r²SCAN run on D022 NbAl3 (space group I4/mmm) finished: ρ_calc = 4.58 g cm⁻³, formation energy with respect to competing phases = -79 meV per atom, cohesive energy of the solid = 4.78 eV/atom, DOS at the Fermi level = 0.13 per eV per atom [lab value: NbAl3 (tetragonal, I4/mmm): density 4.46 g/cm³ (theoretical density)]
r2SCAN+rVV10 run on amorphous Hf80Al20 oxynitride with 50% N (remark: a learned potential made the glass) finished: density d = 9.02 g cm⁻³
r2SCAN+rVV10 run on melt-quenched amorphous In0.59Zn0.41O1.3 (remark: a learned potential made the glass) finished: density d = 6.40 g cm⁻³
r2SCAN+U run on SrCo2(PO4)2 (space group P-3) finished: ρ_calc = 3.51 g cm⁻³, formation energy with respect to competing phases = 15 meV per atom
r²SCAN run on Sn2C (space group I-4m2) finished: ρ_calc = 6.307 g cm⁻³, mean nearest-neighbour (NN) spacing = 2.362 Å, mean Sn–neighbor distance (2 nearest neighbors) = 2.459 Å
r2SCAN+U run on Mo3O4(OH)2 (space group P21/c) finished: ρ_calc = 5.77 g cm⁻³
a learned potential run on melt-quenched amorphous Ge0.21S0.79 finished: volumetric mass density = 2.269 g cm⁻³, atomic density (N) = 33.672 atoms/nm³, average CN = 2.426
HSE06 run on Pr2O2Te (space group I4/mmm) finished: ρ_calc = 6.73 g cm⁻³, formation energy with respect to competing phases = -171 meV per atom
PBEsol run on Ba2CrWNi2As4 (space group C222), 2 + 2 superlattice finished: ρ_calc = 7.555 g cm⁻³, mean nearest-neighbour (NN) spacing = 2.595 Å, lattice constant a = 5.575 Å, lattice constant b = 13.12 Å, cell length c = 11.15 Å, mean Cr–neighbor distance (4 nearest neighbors) = 2.395 Å
r²SCAN run on TcMn3B4 (space group Cmc21) finished: ρ_calc = 7.10 g cm⁻³, formation energy with respect to competing phases = 0 meV per atom, cohesive energy of the solid = 5.54 eV/atom, DOS at the Fermi level = 0.29 per eV per atom
r²SCAN run on Mo6Fe7 (space group R-3m) finished: ρ_calc = 9.29 g cm⁻³, formation energy with respect to competing phases = 129 meV per atom, cohesive energy of the solid = 4.98 eV/atom, DOS at the Fermi level = 0.95 per eV per atom
r²SCAN run on Zn2BeWN4 (space group I-4) finished: ρ_calc = 7.20 g cm⁻³, formation energy with respect to competing phases = 14 meV per atom, cohesive energy of the solid = 4.82 eV/atom
r²SCAN run on ZrGe2 (space group I4/mmm) finished: ρ_calc = 7.233 g cm⁻³, mean nearest-neighbour (NN) spacing = 2.811 Å, lattice constant a = 3.420 Å, cell length c = 9.281 Å, minimum pair distance r_min around Zr sites = 2.938 Å
HSE06 run on SrZnSi2O6 (space group R-3) finished: ρ_calc = 4.206 g cm⁻³, mean nearest-neighbour (NN) spacing = 1.873 Å, lattice constant a = 4.827 Å, cell length c = 17.91 Å, ⟨d⟩ from the Si site to its 3 NNs = 1.770 Å
r²SCAN run on LuSbO2 (space group C2/m) finished: ρ_calc = 8.153 g cm⁻³, mean nearest-neighbour (NN) spacing = 2.245 Å, mean Sb–neighbor distance (2 nearest neighbors) = 2.284 Å
r2SCAN+rVV10 run on melt-quenched amorphous B0.59Mg0.24Ge0.17O1.465 (remark: a learned potential made the glass) finished: volumetric mass density = 2.650 g cm⁻³, modulus of elasticity = 51.465 GPa, average number of nearest neighbors per cation = 3.743, average bond length = 1.665 Å, formation energy per atom = -2.447 eV/atom
r2SCAN+rVV10 run on melt-quenched amorphous Al0.54Hf0.36La0.1O1.68 (remark: a learned potential made the glass) finished: volumetric mass density = 6.176 g cm⁻³, modulus of elasticity = 143.733 GPa, average number of nearest neighbors per cation = 5.462, average bond length = 2.025 Å, formation energy per atom = -3.484 eV/atom
r²SCAN run on B2 NiMn, +4.5% uniaxial strain along [001] finished: ρ_calc = 7.578 g cm⁻³, mean nearest-neighbour (NN) spacing = 2.531 Å, shortest Ni–neighbor distance in the first coordination shell = 2.531 Å, maximum first-shell bond length around nickel = 2.531 Å, avg. transverse strain εT = -2.297 %
r²SCAN run on Y3RhO (space group Cmcm) finished: ρ_calc = 6.30 g cm⁻³
r²SCAN run on CrTaO4 (space group I41md) finished: ρ_calc = 7.56 g cm⁻³, formation energy with respect to competing phases = -18 meV per atom, cohesive energy of the solid = 6.61 eV/atom
r²SCAN run on ZrIrSi (space group Pnma) finished: ρ_calc = 10.75 g cm⁻³, formation energy with respect to competing phases = -117 meV per atom, cohesive energy of the solid = 7.03 eV/atom, DOS at the Fermi level = 0.57 per eV per atom
r²SCAN run on La2W4Pb3SiC2 (space group I4mm) finished: ρ_calc = 11.88 g cm⁻³, mean nearest-neighbour (NN) spacing = 2.457 Å, lattice constant a = 6.093 Å, cell length c = 12.71 Å, mean Pb–neighbor distance (5 nearest neighbors) = 2.852 Å
r2SCAN+rVV10 run on amorphous Sb39Ge9Se52 (remark: a learned potential made the glass) finished: volumetric mass density = 5.183 g cm⁻³, modulus of elasticity = 20.879 GPa, mean coordination number (MCN) = 2.677, average bond length = 2.629 Å, formation energy per atom = -0.143 eV/atom
r²SCAN run on A15 Mo3Pt finished: ρ_calc = 12.92 g cm⁻³, mean nearest-neighbour (NN) spacing = 2.568 Å, lattice constant a = 4.989 Å, mean Pt–neighbor distance (12 nearest neighbors) = 2.789 Å [lab value: a = 4.987 Å]